DFT (r2SCAN) predicts that LaIrAl2 (R-3m) has a volume of the conventional unit cell (hexagonal axes, 12 atoms) of 258.0 Å³.

r2SCAN+rVV10 gives Sc4HfSb5 (Immm) a unit cell volume of 496.6 Å³, a number of atoms in the cell of 20 and a volume per atom of 24.83 Å³.

DFT-PBE gives ZrCrTl (P63/mmc) a conventional cell volume of 121.6 Å³, a number of atoms in the cell of 6 and a volume per atom of 20.26 Å³.

SevenNet-l3i5+D3(BJ) (machine-learned potential) predicts that Sr4Zr3O10 (I4/mmm) has a cell volume of 510.0 Å³ and a number of formula units Z of 2.

DFT-PBEsol gives YV2Sn2 (I4/mmm) a unit-cell volume (Z = 2) of 201.7 Å³.

DFT-PBEsol predicts that Ba2Pt6GeAs (R-3m) has a unit-cell volume (hexagonal axes, Z = 3) of 639.1 Å³ and a volume per atom of 21.30 Å³.

DFT (LDA) gives SbNO (I212121) (remark: doubtful: it relaxed to a cell whose proportions differ from the given one's by over 8%) a volume of the unit cell of 228.3 Å³ and a number of atoms in the cell of 12.

AM05 gives RbBiCl3F (Cm) a volume of the unit cell of 370.9 Å³ and a number of atoms in the cell of 12.

DFT-PBEsol gives CuAgCr2Ti2S8 (Imm2) a unit cell volume of 491.8 Å³, a number of formula units Z of 2 and a volume per atom of 17.56 Å³.

DFT (r2SCAN) gives LiC2O2 (I-4) a volume of the conventional unit cell (20 atoms) of 206.8 Å³.

SevenNet-l3i5 (machine-learned potential) gives SnTe (F-43m) a unit-cell volume (8 atoms) of 375.8 Å³.

DFT-PBEsol gives TiO (P-62m) a volume of the unit cell (6 atoms) of 60.38 Å³.

hybrid DFT (HSE06) gives LuAu4 (I4/mmm) a volume of the unit cell (Z = 2) of 200.0 Å³.

DFT (r2SCAN) predicts that VIr3In2 (P4/mmm) has a cell volume V of 94.74 Å³, a number of atoms in the cell of 6 and a volume per atom of 15.79 Å³.

AM05 gives LaAl (Cmcm) a volume of the unit cell (16 atoms) of 407.7 Å³.

r2SCAN+D3(BJ)-ATM predicts that CO2 (Pnma) has a cell volume V of 169.4 Å³, a number of atoms in the cell of 12 and a volume per atom of 14.12 Å³.

r2SCAN+rVV10 predicts that K2CuCoCl6 (C2/m) has a unit-cell volume (20 atoms) of 448.6 Å³.

DFT (r2SCAN) predicts that CdI2-type CoBr2 has a conventional cell volume of 77.10 Å³, a number of atoms in the cell of 3 and a volume per atom of 25.70 Å³.

DFT (r2SCAN) predicts that VW8In (P4/nmm) has a unit-cell volume (Z = 4) of 663.2 Å³.

DFT (r2SCAN) predicts that SiGe3C4 (P-43m) has a volume of the unit cell (8 atoms) of 92.09 Å³.

vdW-DF-cx gives YScSe2I2 (P21/m) a unit cell volume of 386.9 Å³, a number of formula units Z of 2 and a volume per atom of 32.24 Å³.

r2SCAN+D3(BJ)-ATM+SOC predicts that TaNb3Au2 (Amm2) has a cell volume V of 208.5 Å³, a number of formula units Z of 2 and a volume per atom of 17.38 Å³.

DFT-PBEsol predicts that NiInSn (R3m) has a conventional cell volume (hexagonal axes, 9 atoms) of 176.8 Å³.

DFT (r2SCAN) gives Ca3Er2UN6 (C2/m) a unit cell volume (24 atoms) of 348.0 Å³.